When Ni8As2P (space group C2/m) is calculated with r2SCAN meta-GGA, the width of the energy range where the principal components of Re ε differ in sign is 0.00 eV and the average interband ε₂ between 800 and 2500 nm is 40.

When orthorhombic GeAsSe(001) covered by hexagonal LiPd(0001) is calculated with r2SCAN+rVV10 (remark: this method failed a lab check: work of separation), the work of separation W_sep is 1.47 J m-2.

When Li2PbGeS4 (space group I-42m) is calculated with r2SCAN meta-GGA, the lowest zone-centre optic mode frequency (negative when imaginary) is 12.97 1/cm, the mean high-frequency relative permittivity is 6.695, the static refractive index n(0) averaged over directions is 2.587 and the n_e − n_o is 0.011.

When CaHf4N5 (space group R-3m) is calculated with r2SCAN meta-GGA, the DOS(E_F) is 0.25 per eV per atom.

We ran optB88-vdW on C4H9Cl2F3O3PSeSb (space group P21/c) (on the lattice of C4H9Cl2F3O3PSSb) and found that its direction-averaged hole mass m_h (harmonic mean) is 3.316 m_e.

We ran r2SCAN meta-GGA on LaAs2P (space group Pm) (remark: may be too low, without LO-TO splitting) and found that its maximum phonon frequency is 363 1/cm.

When AgAlTe2 (space group P-4m2) is calculated with r2SCAN meta-GGA, the formation energy from the elements is -0.41 eV per atom.

We ran r2SCAN+U on Y2MnHfO6 (space group P21/c) and found that its electron occupation of the 2p subshell per oxygen atom is 5.0 and its oxygen 2p band centre (filled states only, valence band top at zero) is -3.60 eV.